First-principles data

Task: estimate the HISS+SOC result for orthorhombic GaZnLa [Imma, #74] (remark: doubtful: it includes the strain energy of another functional's geometry).
Answer: total energy with respect to the Imm2 structure 89.89 meV atom⁻¹